DFT results

When ordered K₁.₅Na₀.₅CoCl₄ (P3̄m1) is calculated with r²SCAN+U+rVV10, the formation energy relative to the convex hull is 53 meV per atom and the ρ is 2.34 g/cm³.